Simulation summary

With GFN1-xTB (tight binding), we obtain for Bi3SbSe6 in R3m, #160 a unit cell volume (hexagonal axes, Z = 3) of 767.4 Å³.
Calculations on CuFrO2 in Cmcm, #63 with PBEsol+U yield a unit cell volume (Z = 4) of 357.5 Å³ and a volume per atom of 22.35 Å³.
With rVV10, we obtain for PtVS4 in C2/m, #12 a unit cell volume (24 atoms) of 452.1 Å³ and a volume per atom of 18.84 Å³.
With DFT-r2SCAN, we obtain for RbTl2TaS4 in Ama2 a unit cell volume of 968.0 Å³ and a number of formula units Z of 4.
With DFT-HSE06, we obtain for Hf3Ba4Se10 in I4/mmm, #139 a unit cell volume (34 atoms) of 1004 Å³.
With MACE-MPA-0 (machine-learned potential), we obtain for SnMgN2 in I-42d, #122 a unit cell volume (Z = 4) of 230.6 Å³.
Calculations on Nb5Se4 in I4/m with DFT-r2SCAN yield a unit cell volume (18 atoms) of 341.0 Å³ and a volume per atom of 18.95 Å³.
With Stillinger-Weber (force field), we obtain for Hg3SeTe2 in P3m1, #156 a unit cell volume (6 atoms) of 190.6 Å³.
With DFT-PBEsol, we obtain for infinite-layer NiSrO2 a unit cell volume (Z = 1) of 50.35 Å³.
Calculations on LaRbS2 in P-3m1, #164 with DFT-r2SCAN yield a unit cell volume of 124.9 Å³ and a number of formula units Z of 1.
With DFT-PBE, we obtain for AlBiLa2O6 in R-3, #148 a unit cell volume (hexagonal axes) of 424.5 Å³ and a number of formula units Z of 3.
With DFT-HSE06, we obtain for HfHgO3 in R-3c, #167 a unit cell volume (hexagonal axes) of 391.2 Å³ and a number of formula units Z of 6.
Calculations on Ac4N2O2BrCl in C222, #21 with SevenNet-0 (machine-learned potential) yield a unit cell volume of 491.0 Å³ and a number of formula units Z of 2.
Calculations on Ti2Zn17 in R-3m with DFT-r2SCAN yield a unit cell volume (hexagonal axes) of 820.2 Å³ and a number of atoms in the cell of 57.
With r²SCAN+rVV10, we obtain for CuLaPI in R-3m, #166 a unit cell volume (hexagonal axes) of 632.6 Å³ and a number of formula units Z of 6.
With PET-OMat-S (machine-learned potential), we obtain for AlB2N3 in P-4m2, #115 a unit cell volume (12 atoms) of 88.21 Å³ and a volume per atom of 7.351 Å³.
With DFT-r2SCAN, we obtain for Sn5GeSi3C in Cm a unit cell volume (Z = 2) of 498.3 Å³.
With DFT-r2SCAN, we obtain for Ni5Hf in P6/mmm, #191 a unit cell volume of 74.10 Å³ and a number of atoms in the cell of 6.
With MACE-MPA-0 (machine-learned potential), we obtain for Ta2CB in P-6m2, #187 a unit cell volume of 54.03 Å³ and a number of formula units Z of 1.
Calculations on RhIrMnHf in F-43m, #216 with DFT-HSE06 yield a unit cell volume (Z = 4) of 253.8 Å³ and a volume per atom of 15.87 Å³.
With DFT-r2SCAN, we obtain for Pt4Y3Ge4 in Immm, #71 a unit cell volume (Z = 2) of 409.0 Å³.
With PET-OMAD-S (machine-learned potential), we obtain for orthorhombic Sr2Si in Pnma, #62 a unit cell volume (12 atoms) of 383.2 Å³.
With DFT-PBEsol, we obtain for Hg2KF5 in Immm, #71 a unit cell volume (Z = 2) of 245.8 Å³.
With DFT-r2SCAN, we obtain for VAgK2S4 in Fddd, #70 a unit cell volume (Z = 8) of 1689 Å³.
Calculations on AgAuSn in I4mm with MACE-MPA-0 (machine-learned potential) yield a unit cell volume (Z = 2) of 123.6 Å³ and a volume per atom of 20.60 Å³.
With r²SCAN+rVV10, we obtain for Hg2SbF6 in I4/mmm, #139 a unit cell volume of 332.3 Å³ and a number of formula units Z of 2.
With SOGGA, we obtain for Bi2In6Ca3Sb in C2/m, #12 a unit cell volume of 628.7 Å³, a number of atoms in the cell of 24 and a volume per atom of 26.20 Å³.
Calculations on Pd3Mg2O8 in P63mc, #186 with DFT-PBEsol yield a unit cell volume of 287.1 Å³ and a number of formula units Z of 2.
Calculations on Cs4CNBr3 in R3m, #160 with DFT-r2SCAN yield a unit cell volume (hexagonal axes, 27 atoms) of 966.3 Å³.
Calculations on CrCaF6 in Fm-3m, #225 with r²SCAN+U yield a unit cell volume (Z = 4) of 539.2 Å³ and a volume per atom of 16.85 Å³.
Calculations on CsSnCl2Br in Cm with PET-MAD-S 1.6 (machine-learned potential) yield a unit cell volume (10 atoms) of 365.3 Å³.
With DFT-r2SCAN, we obtain for HfCu2K2Se4 in C2/m, #12 a unit cell volume (Z = 2) of 417.6 Å³ and a volume per atom of 23.20 Å³.